Cu3Fe4P6O24 in P-1, No. 2
functional: r2SCAN+U shifted to the HSE06 gap
refractive index at 589 nm at 43° to the c axis: 1.78
RI at 589 nm (vibration direction 41° from b): 1.87
RI at 589 nm (vibration direction 49° from b): 1.88

CaBiO4CF in Pcca, No. 54
functional: r2SCAN shifted to the HSE06 gap
index of refraction along a at a wavelength of 589 nm: 1.98
refractive index along the b axis at 589 nm: 1.94
n (E ∥ c, λ = 589 nm): 1.97

Tc2BaO8 in C2/m, No. 12
functional: r2SCAN shifted to the HSE06 gap
refractive index along the b axis at 589 nm: 2.07
real part of the refractive index at 589 nm with the electric field 13° off the a axis: 2.10
refractive index at 589 nm at 18° to the c axis: 2.12

Ba2Tb2Mn4O11 in Ibam
functional: r2SCAN+U shifted to the HSE06 gap
index of refraction along a at a wavelength of 589 nm: 2.39
refractive index along the b axis at 589 nm: 2.30
n (E ∥ c, λ = 589 nm): 2.26

BaPb2C2O6F2 in R-3m, No. 166
functional: r2SCAN+rVV10 shifted to the HSE06 gap
index of refraction at 589 nm for light polarized perpendicular to the c-axis: 2.01
n (E ∥ c, λ = 589 nm): 1.82

ZrKRb2OF5 in I4mm, No. 107
functional: r2SCAN shifted to the HSE06 gap
index of refraction at 589 nm for light polarized perpendicular to the c-axis: 1.48
n (E ∥ c, λ = 589 nm): 1.56

TiP2S6 in Fdd2, No. 43
functional: r2SCAN+rVV10 shifted to the HSE06 gap
index of refraction along a at a wavelength of 589 nm: 2.60
refractive index along the b axis at 589 nm: 2.81
n (E ∥ c, λ = 589 nm): 3.12

SnPbCa2Te4 in P4/mmm, No. 123
functional: r2SCAN+rVV10 shifted to the HSE06 gap
index of refraction at 589 nm for light polarized perpendicular to the c-axis: 3.99
n (E ∥ c, λ = 589 nm): 5.48

CsPaAs2O8 in P-3m1, No. 164
functional: r2SCAN shifted to the HSE06 gap
index of refraction at 589 nm for light polarized perpendicular to the c-axis: 1.66
n (E ∥ c, λ = 589 nm): 1.71

Mn2Fe5Si8O24 in Pnnm
functional: r2SCAN+U shifted to the HSE06 gap
index of refraction along a at a wavelength of 589 nm: 1.82
refractive index along the b axis at 589 nm: 1.76
n (E ∥ c, λ = 589 nm): 1.91

Li2CrVP2O10H2 in P-1, No. 2
functional: r2SCAN+U shifted to the HSE06 gap
RI at 589 nm (vibration direction 25° from b): 1.75
n (E ∥ c, λ = 589 nm): 1.77
real part of the refractive index at 589 nm with the electric field 38° off the a axis: 1.77

CuCs2Cl3F in Immm, No. 71
functional: r2SCAN+rVV10 shifted to the HSE06 gap
index of refraction along a at a wavelength of 589 nm: 2.34
refractive index along the b axis at 589 nm: 1.63
n (E ∥ c, λ = 589 nm): 1.78

Na3GeSe3 in P21/c, No. 14
functional: r2SCAN+rVV10 shifted to the HSE06 gap
real part of the refractive index at 589 nm with the electric field 10° off the a axis: 2.34
refractive index at 589 nm approximately along c*: 2.41
refractive index along the b axis at 589 nm: 2.42

TiCl3 in P-1, No. 2
functional: r2SCAN+U+rVV10 shifted to the HSE06 gap
refractive index at 589 nm at 54° to the c axis: 1.92
RI at 589 nm (vibration direction 30° from b): 1.98
real part of the refractive index at 589 nm with the electric field 25° off the a axis: 2.11

Pb2HF10P in P-1, No. 2
functional: r2SCAN shifted to the HSE06 gap + SOC
RI at 589 nm (vibration direction 33° from b): 1.63
refractive index at 589 nm at 54° to the c axis: 1.65
real part of the refractive index at 589 nm with the electric field 33° off the a axis: 1.67

Cr3CoLi3O8 in R-3m, No. 166
functional: r2SCAN+U shifted to the HSE06 gap
index of refraction at 589 nm for light polarized perpendicular to the c-axis: 2.55
n (E ∥ c, λ = 589 nm): 2.15

ZrEuRbF7 in Cmcm, No. 63
functional: r2SCAN shifted to the HSE06 gap
index of refraction along a at a wavelength of 589 nm: 1.58
refractive index along the b axis at 589 nm: 1.59
n (E ∥ c, λ = 589 nm): 1.90

TaCuBaSe4 in P21/m, No. 11
functional: r2SCAN+rVV10 shifted to the HSE06 gap
refractive index at 589 nm at 8° to the c axis: 2.88
refractive index along the b axis at 589 nm: 2.94
refractive index nearly perpendicular to (100) at a wavelength of 589 nm: 3.13

InBi2CaO6 in R3, No. 146
functional: r2SCAN shifted to the HSE06 gap
index of refraction at 589 nm for light polarized perpendicular to the c-axis: 2.38
n (E ∥ c, λ = 589 nm): 2.15

La3SbS6 in Cmc21, No. 36
functional: r2SCAN+rVV10 shifted to the HSE06 gap
index of refraction along a at a wavelength of 589 nm: 2.80
refractive index along the b axis at 589 nm: 3.22
n (E ∥ c, λ = 589 nm): 3.16

CrAgRbO4 in P31c, No. 159
functional: r2SCAN shifted to the HSE06 gap
index of refraction at 589 nm for light polarized perpendicular to the c-axis: 2.10
n (E ∥ c, λ = 589 nm): 2.03

PaNaI4 in C2/m, No. 12
functional: r2SCAN+rVV10 shifted to the HSE06 gap
refractive index at 589 nm at 31° to the c axis: 2.21
real part of the refractive index at 589 nm with the electric field 58° off the a axis: 2.28
refractive index along the b axis at 589 nm: 2.93

PaAcS4 in P4/mmm, No. 123
functional: r2SCAN+rVV10 shifted to the HSE06 gap
index of refraction at 589 nm for light polarized perpendicular to the c-axis: 3.50
n (E ∥ c, λ = 589 nm): 3.17

CuSrN in Pnma, No. 62
functional: r2SCAN shifted to the HSE06 gap
index of refraction along a at a wavelength of 589 nm: 2.84
refractive index along the b axis at 589 nm: 3.29
n (E ∥ c, λ = 589 nm): 3.72